Crystal	Symmetry	System	Functional	Remark	Formation energy [eV per atom]	measured
W2CrAl	No. 71	-	r²SCAN	-	-0.01	-
AgAuO2	P21/c	-	HSE06	-	-0.05	-
RbIrS2	P63/mmc	-	WC	doubtful: it includes the strain energy of another functional's geometry	-0.74	-
Ag3TaBr2Cl6	No. 12	-	r²SCAN+rVV10	-	-1.05	-
Cd3HgZn3S7	No. 160	-	SCAN+rVV10	doubtful: it includes the strain energy of another functional's geometry	-0.75	-
Ni3VSe3S	No. 160	-	r²SCAN	-	-0.58	-
Hg4NiF10	No. 12	-	r²SCAN+U	-	-1.70	-
PtCuAl	No. 164	-	rVV10	doubtful: it includes the strain energy of another functional's geometry	-0.58	-
RbLiSnBr5Cl	P1	-	PBEsol	-	-1.29	-
CrGaB2O6	No. 148	-	rSCAN	doubtful: it includes the strain energy of another functional's geometry	-2.44	-
AlO(NO3)	No. 62	-	r²SCAN	-	-1.43	-
CsAgC2	P42/mmc	-	MACE-MPA-0 (machine-learned potential)	-	0.28	-
BaAg2GaSn	No. 129	-	r²SCAN	-	-0.35	-
Sr2MgZnBi4	No. 119	-	r²SCAN+rVV10	-	-0.64	-
La2GeBr2	No. 166	-	r²SCAN+rVV10	-	-1.73	-
BaCuGe2	No. 166	-	r²SCAN	-	-0.37	-
MgZnO2	P-4m2	-	r²SCAN	-	-2.24	-
Cu2Si0.5Ge0.5Se3	No. 9	disordered solid solution	r²SCAN	-	-0.32	-
Mg3NiO4	No. 221	-	r²SCAN+U+rVV10	-	-2.61	-
Cu2CdGeSe3S	Cm	-	r²SCAN	-	-0.44	-
Cs4RbKP2	No. 187	-	LDA	-	-0.38	-
Na4NiSeO6	No. 5	-	r²SCAN+U	-	-1.49	-
poitevinite (CuSO4·H2O)	-	-	r²SCAN+U+rVV10	-	-1.27	formation enthalpy = -1085.8 kJ/mol for CuSO4(H2O)
ScPd6Ge	No. 38	-	r²SCAN	-	-0.58	-